Simulation summary

r²SCAN run on Al2PuAmO6 (Cm) finished: crystal binding energy relative to isolated atoms = 6.34 eV/atom, electronic density of states at the Fermi level N(E_F) = 0.37 per eV per atom, γ_bare = 8.7 mJ/(mol K²), mass per unit volume = 10.02 g/cm3, formation energy with SOC = -3.363 eV/atom
r²SCAN run on HfTiZn2In (Amm2, #38) finished: crystal binding energy relative to isolated atoms = 3.53 eV/atom, electronic density of states at the Fermi level N(E_F) = 0.47 per eV per atom, γ_bare = 5.60 mJ/(mol K²), mass per unit volume = 8.97 g/cm3, formation energy with SOC = -0.257 eV/atom
r²SCAN run on V3ZnC (Cmcm) finished: crystal binding energy relative to isolated atoms = 4.95 eV/atom, electronic density of states at the Fermi level N(E_F) = 0.63 per eV per atom, γ_bare = 7.45 mJ/(mol K²), mass per unit volume = 6.41 g/cm3
r²SCAN run on V4CrAl3 (Pmmm, #47) finished: crystal binding energy relative to isolated atoms = 4.33 eV/atom, electronic density of states at the Fermi level N(E_F) = 0.63 per eV per atom, γ_bare = 11.84 mJ/(mol K²), mass per unit volume = 4.87 g/cm3
r²SCAN run on Y2CoRuSi2 (P-4m2, #115) finished: crystal binding energy relative to isolated atoms = 5.56 eV/atom, electronic density of states at the Fermi level N(E_F) = 0.43 per eV per atom, γ_bare = 6.06 mJ/(mol K²), mass per unit volume = 6.00 g/cm3
r2SCAN+rVV10 run on TlFeUSe3 (Cmcm) finished: crystal binding energy relative to isolated atoms = 4.50 eV/atom, electronic density of states at the Fermi level N(E_F) = 0.47 per eV per atom, γ_bare = 6.66 mJ/(mol K²), mass per unit volume = 7.77 g/cm3, formation energy with SOC = -0.909 eV/atom
r²SCAN run on CeFe2P2 (I4/mmm, #139) finished: crystal binding energy relative to isolated atoms = 4.89 eV/atom, electronic density of states at the Fermi level N(E_F) = 0.53 per eV per atom, γ_bare = 6.30 mJ/(mol K²)
r²SCAN run on RhIn5 (Pmma, #51) finished: crystal binding energy relative to isolated atoms = 3.15 eV/atom, electronic density of states at the Fermi level N(E_F) = 0.34 per eV per atom, γ_bare = 4.80 mJ/(mol K²), mass per unit volume = 8.27 g/cm3